DFT results

Cs2PtH2 [P6_3/mmc, no. 194] by HSEsol → unit cell volume (10 atoms) 248.1 Å³, volume per atom 24.81 Å³